First-principles data

Within DFT-r2SCAN, the Rh-Pt-Cu compound Rh₂Pt₉Cu in No. 123 is found to have a Rh 4d orbital occupancy per atom of 8.2, a normalized first moment of the occupied Rh 4d projected density of states about EF of -2.70 eV, a Pt 5d orbital occupancy per atom of 8.9, a normalized first moment of the occupied Pt 5d projected density of states about EF of -3.56 eV, a Cu 3d orbital occupancy per atom of 9.7 and a normalized first moment of the occupied Cu 3d projected density of states about EF of -2.20 eV.
Cs₃Nb₂Se₁₁ (cesium niobium selenide) in No. 14 was studied in r2SCAN+rVV10, where its Cs 5p orbital occupancy per atom equals 6.0, its VBM-referenced center of mass of the occupied Cs 5p partial DOS equals -8.24 eV, its Nb 4d orbital occupancy per atom equals 4.0, its Se 4p orbital occupancy per atom equals 4.4 and its VBM-referenced center of mass of the occupied Se 4p partial DOS equals -2.64 eV.